First-principles data

r²SCAN+rVV10 gives a-SnO2-MgO (30 mol% MgO, balance SnO2) (remark: a learned potential made the glass) a mean Born charge (Mg) of 2.15 e, a mean Born charge (O) of -2.02 e and a mean Born charge (Sn) of 3.99 e.
r2SCAN predicts that CaSc4 in I4/mmm has a mean Bader charge (Ca) of 1.04 e.
r2SCAN predicts that Sc3TeSe in P21/m has an electrons per atom (filled shells, Sc 3d) of 2.0, a band centre from the Fermi level (filled shells, Sc 3d) of -2.00 eV, an electrons per atom (filled shells, Te 5s) of 1.7, a band centre from the Fermi level (filled shells, Te 5s) of -12.83 eV, an electrons per atom (filled shells, Te 5p) of 4.6 and a band centre from the Fermi level (filled shells, Te 5p) of -4.52 eV.
r2SCAN gives Mg2In2Sn3 in Cmmm a plasma frequency of 7.55 eV, a rms Fermi velocity of 11.2 ×10⁵ m/s, a resistivity times mean free path of 10.3 ×10⁻¹⁶ Ω m², a lowest plasma frequency of 6.42 eV, a highest plasma frequency of 8.33 eV and a resistivity times mean free path along best axis of 8.90 ×10⁻¹⁶ Ω m².
HSE06 gives Ga hopping between interstitial positions in bixbyite In2O3 (3+ charge state) (remark: this method missed its lab check) a migration barrier (in all three dimensions) of 1.15 eV.
r2SCAN gives Y3Mg3Cu2Au in P-62m a unscreened plasma energy of free electrons of 3.70 eV, a least unscreened plasma energy over polarisations of 3.05 eV, a lowest plasmon of 11.71 eV, a plasmonic quality −ε1/ε2 at 633 nm of 0.44, a sunlight absorbed by an opaque piece of 35 % and a daylight through a 10 nm film of 30 %.
r²SCAN+U predicts that PaPu2F11 in Ibam has a magnetisation of 0.46 T.
r2SCAN gives Na5SiAs3 in P21/c a bulk over shear modulus of 1.81, a longitudinal sound speed of 4.16 km/s, a transverse sound speed of 2.35 km/s, a mean sound speed of 2.61 km/s, a Debye temperature of 275 K and a minimum lattice thermal conductivity of 0.62 W/(m K).
r2SCAN predicts that Cu2ZnSiTe2S2 in Fmm2 (at 600 K) has a cubic forces at classical thermal displacements percent of harmonic of 29, a four phonon percent of heat carrying phonons scattering of 26 and a tunnelling percent of conductivity of 6.
r2SCAN gives ZrTa2C2 in R3m an energy of formation of -0.73 eV/atom.
r2SCAN predicts that B on Ge's site next to N on Ge's site in diamond-cubic Ge in Fd-3m has a binding energy (positive if they attract) (B_Ge(-1) + N_Ge(+1) → B_Ge–N_Ge(0)) of 0.10 eV and a binding energy (positive if they attract) (B_Ge(-1) + N_Ge(0) → B_Ge–N_Ge(-1)) of -0.18 eV.
r²SCAN shifted to the HSE06 gap predicts that Gd3Al4CmO12 in Pm has a refractive index at long wavelengths of 1.92, an electronic permittivity of 3.70, a refractive index at 589 nm of 1.94, a birefringence at long wavelengths of 0.023, a birefringence at 589 nm of 0.024 and a Abbe number of 68.
r²SCAN+rVV10 gives C5H6AgClN4O6 in P-1 a nearest neighbours (O–H) of 0.97 Å, a nearest neighbours (C–H) of 1.08 Å, a nearest neighbours (C–O) of 1.30 Å, a nearest neighbours (C–N) of 1.32 Å, a nearest neighbours (O–Cl) of 1.45 Å and a nearest neighbours (Ag–N) of 2.14 Å.
r²SCAN+rVV10 gives Tl4N2Br5 in C2/m a mean Bader charge (Tl) of 0.74 e, a mean Bader charge (N) of -0.04 e and a mean Bader charge (Br) of -0.58 e.
r²SCAN+rVV10 gives cubic CdSe(110)/cubic CdS(110) a valence offset (film less substrate) of 0.53 eV.
r²SCAN+rVV10 gives ZnIn2TeS3 in P2/m an energy above hull of 44 meV/atom, a cohesive energy of 3.38 eV/atom, a density of 4.85 g/cm³ and a formation energy with spin-orbit coupling of -0.705 eV/atom.